With MACE-MPA-0+D3(BJ) (machine-learned potential), we obtain for W₂MoS₄Se₂ (Cm, monoclinic) a unit-cell volume of 332.5 Å³ and a number of atoms in the cell of 18.

With GGA-PBEsol, we obtain for GaAl3P4 (Cc) a unit-cell volume (32 atoms) of 652.4 Å³.

Calculations on hcp Ge (P63/mmc) with r²SCAN yield a unit-cell volume (2 atoms) of 37.42 Å³.

Calculations on NbSb4 (C2/c) with PET-OMat-S (machine-learned potential) yield a unit-cell volume of 571.7 Å³ and a number of atoms in the cell of 20.

With r²SCAN, we obtain for CoPdB (Fdd2, orthorhombic) a unit-cell volume (48 atoms) of 512.2 Å³.

With MACE-MPA-0 (machine-learned potential), we obtain for YFeCd₅ (P4/mmm, tetragonal) (remark: not the ground state) a unit-cell volume (7 atoms) of 160.0 Å³.

With GGA-PBEsol, we obtain for PdSiS (Pca2₁, orthorhombic) a unit-cell volume (Z = 4) of 191.6 Å³.

With r²SCAN, we obtain for NaSrNb₃Te₃O₁₈ (P-3m1, trigonal) a unit-cell volume of 350.5 Å³, a number of atoms in the cell of 26 and a volume per atom of 13.48 Å³.

Calculations on Gd3O4I (I-4m2) with r²SCAN yield a unit-cell volume (16 atoms) of 321.6 Å³.

With PET-OMat-S (machine-learned potential), we obtain for FeCu₃Ni₃ (R3m, rhombohedral) a unit-cell volume (hexagonal axes, Z = 3) of 237.0 Å³.

With r²SCAN, we obtain for antiperovskite Sc3InB (Pm-3m) a unit-cell volume (5 atoms) of 102.6 Å³.

Calculations on aluminium orthovanadate (AlVO₄) (P2/c, monoclinic) with GGA-PBEsol yield a unit-cell volume (12 atoms) of 109.4 Å³.